1. LiNa2VSe4 (I-42m): r²SCAN unit-cell volume (16 atoms) 406.7 Å³
2. AcPdH3 (Pm-3m): r²SCAN unit-cell volume (5 atoms) 61.45 Å³
3. C18H16O4 (P-1): r2SCAN+rVV10 unit-cell volume (Z = 2) 696.2 Å³
4. delta-tungsten mononitride: r²SCAN unit-cell volume (Z = 1) 20.49 Å³
5. HfRuGe (Pnma): r²SCAN unit-cell volume 197.1 Å³, number of atoms in the cell 12
6. zirconium silicon sulfide (P4/nmm): RPBE unit-cell volume 104.9 Å³, number of atoms in the cell 6
7. ordered Ga0.5Al0.5N (R3m): GGA-PBEsol unit-cell volume (hexagonal axes) 140.3 Å³, number of atoms in the cell 12, volume per atom 11.69 Å³
8. LaLuS2F2 (C2/m): PET-MAD-S 1.6 (machine-learned potential) unit-cell volume (Z = 4) 426.3 Å³
9. Cs2SbOCl5 (I4mm): HSE unit-cell volume 570.5 Å³, number of formula units Z 2, volume per atom 31.70 Å³
10. V4Mo5 (C2/m): r²SCAN unit-cell volume 261.9 Å³, number of formula units Z 2
11. WRhNi4 (F-43m): HISS unit-cell volume (Z = 4) 272.4 Å³
12. BaSrFe2Rh2P4 (C222): HSE unit-cell volume 359.3 Å³, number of atoms in the cell 20
13. Ru3NiAl4 (Cmmm): PET-OMat-S (machine-learned potential) unit-cell volume (Z = 2) 211.8 Å³, volume per atom 13.24 Å³
14. cadmium sulfide (P63mc): r²SCAN unit-cell volume 407.4 Å³, number of formula units Z 8, volume per atom 25.46 Å³
15. Sn3SiO8 (R-3): r²SCAN unit-cell volume (hexagonal axes) 361.0 Å³, number of formula units Z 3
16. In2PS (P-6m2): r²SCAN unit-cell volume 86.44 Å³, number of atoms in the cell 4
17. CdSrCuO3 (Imm2): LDA unit-cell volume (12 atoms) 151.5 Å³
18. LiAg3Bi4Zr2O8Se4 (C222): GGA-PBEsol unit-cell volume 704.0 Å³, number of formula units Z 2
19. Co2CuIn (P4/mmm): r2SCAN+rVV10 unit-cell volume 53.47 Å³, number of formula units Z 1, volume per atom 13.37 Å³
20. indium sulfide (Cm): rVV10 unit-cell volume (Z = 2) 236.3 Å³
21. In5N4P (R3m): GFN1-xTB (tight binding) unit-cell volume (hexagonal axes) 572.7 Å³, number of atoms in the cell 30
22. TiRu2 (Fd-3m): SevenNet-0 (machine-learned potential) unit-cell volume 366.9 Å³, number of formula units Z 8, volume per atom 15.29 Å³
23. Hf2TiNiPd3As4 (Pm): r²SCAN unit-cell volume (11 atoms) 186.9 Å³
24. YTlPbI6 (P312): HSE unit-cell volume 430.0 Å³, number of atoms in the cell 9, volume per atom 47.77 Å³